CuPdTeO6 in C2/c / r²SCAN / slope of ω(P) for the highest-energy phonon: 3.9 cm-1/GPa / Grüneisen parameter of the highest-frequency mode: 0.61 / smallest Gruneisen parameter of phonon modes at 50 cm-1 and above: -0.32 / bulk modulus: 104 GPa